LDA predicts that Sb4TeSe3Cl4 [P3m1] has a m_h* (harmonic average over directions) of 0.704 m_0.